{"compound": "Al3N2As", "space_group": "P3m1", "method": "BEEF-vdW", "conventional cell volume (Z = 1) [Å³]": 83.83, "volume per atom [Å³]": 13.97}
{"compound": "V2ZnO6", "space_group": "C2", "method": "DFT (PBEsol)", "remark": "doubtful", "unit-cell volume [Å³]": 239.4, "number of formula units Z": 2, "volume per atom [Å³]": 13.30}
{"compound": "TaNb3BC3", "space_group": "Cm", "method": "PET-OMat-S (machine-learned potential)", "conventional cell volume (Z = 2) [Å³]": 178.3}
{"compound": "TaO2", "space_group": "P-421m", "method": "r2SCAN+rVV10", "conventional cell volume [Å³]": 139.7, "number of atoms in the cell": 12}
{"compound": "Al5Co6Cr", "space_group": "Cmmm", "method": "r2SCAN meta-GGA", "cell volume [Å³]": 273.8, "number of formula units Z": 2, "volume per atom [Å³]": 11.41}
{"compound": "ordered Mo0.5W0.5Pt5", "space_group": "C2/m", "method": "DFT (PBEsol)", "unit cell volume (24 atoms) [Å³]": 360.9}
{"compound": "GeTiO4", "space_group": "P21", "method": "SevenNet-0 (machine-learned potential)", "unit cell volume [Å³]": 256.4, "number of atoms in the cell": 12}
{"compound": "ZrGaGe", "space_group": "Cmcm", "method": "r2SCAN meta-GGA", "unit cell volume (12 atoms) [Å³]": 218.2}